First-principles data

At the r²SCAN+D4 level, Bi1 F2 S2 Sb1 (space group P21) shows a unit cell volume (12 atoms) of 252.1 Å³.